1. TaNb9 [P4/mmm]: GFN1-xTB (tight binding) shear modulus (Hill average) 40.55 GPa, Young's modulus (Hill average) 108.2 GPa, elastic constant C11 154.0 GPa, elastic constant C12 87.74 GPa, elastic constant C13 85.98 GPa, elastic constant C33 152.3 GPa
2. LiNbO3-type FeScO3 [R3c], at 600 K: r2SCAN+U lattice thermal conductivity (a) 5.9 W/(m K), lattice thermal conductivity (b) 5.9 W/(m K), lattice thermal conductivity (c) 5.7 W/(m K)
3. Sr₂MgRh₃As₄ [P4̄m2]: DFT-r2SCAN bulk modulus 98 GPa
4. Sr₃Ga₅ [Cmcm]: DFT-r2SCAN permittivity at 633 nm (ε1) 6.5, permittivity at 633 nm (ε2) 26
5. CoPtCu₂ (100) surface [I4/mmm], film 3.6 angstroms in thickness: PBEsol+SOC net moment 0.60 μB per atom
6. V₂MoSi [P4₂/mmc]: DFT (LDA) (remark: doubtful: it includes the strain energy of another functional's geometry) energy of formation -0.50 eV per atom
7. Ba₃WO₆ [Fm3̄m], at 15 gigapascals: DFT-HSE06 theoretical band gap 4.00 eV
8. La₆GeSi₂ [Immm]: DFT-r2SCAN volume 29.8 Å³ per atom
9. ScZr₂TaO [P4/mmm]: DFT-r2SCAN electrons per atom (filled shells, O 2p) 4.9, band centre from the Fermi level (filled shells, O 2p) -6.90 eV
10. wurtzite BP, at T = 300 K: DFT-r2SCAN median free path (heat carriers) 630 nm, median speed (heat carriers) 6.6 km/s, median lifetime (heat carriers) 90 ps
11. tetragonal Mo₅Si₃(101) on a tetragonal MoO₂(100) substrate: r2SCAN+rVV10 work of separation 2.79 J/m², shortest distance across 1.86 Å, contact potential -1.97 eV
12. Li₅NbO₅ [C2/m], p-type transport: r2SCAN + spin-orbit coupling highest power factor over relaxation time (300 K) 30 ×10¹⁰ W/(m K² s), highest power factor over relaxation time (600 K) 54 ×10¹⁰ W/(m K² s), highest power factor over relaxation time (900 K) 63 ×10¹⁰ W/(m K² s)
13. Ag2HgGeTeS3 [Cm]: r2SCAN+rVV10 mean phonon frequency (Ag) 72 cm-1, mean phonon frequency (Hg) 54 cm-1, mean phonon frequency (Ge) 195 cm-1, mean phonon frequency (Te) 111 cm-1, mean phonon frequency (S) 245 cm-1
14. Bi6MgO8(SO4)2 [C2]: r2SCAN with HSE06 band edges p type limit above valence band 1.32 eV
15. 4Hb-TaS₂, +1.5% [11̄00] uniaxial strain: r2SCAN+D3(BJ) theoretical band gap 0.00 eV
16. PbZrO3 [Imma]: DFT-r2SCAN bulk modulus 162 GPa [measured: PbZrO3 (orthorhombic (I), Pbam): bulk modulus 154 GPa (Birch-Murnaghan fit with K' fixed at 4, high-pressure X-ray diffraction)]